Computed values

r2SCAN+rVV10 with HSE06 band edges predicts that N on S's site in HfSnS3 (Pnma) (site 4c at 0.01 0.25 0.89, in the growth that favours it most) has a formation energy with the Fermi level at midgap of 0.72 eV.
r2SCAN with HSE06 band edges gives an interstitial H atom in Ca3(BO3)2 (R-3c, no. 167) (growth conditions most conducive to defect formation) a formation energy with the Fermi level at midgap of 2.01 eV.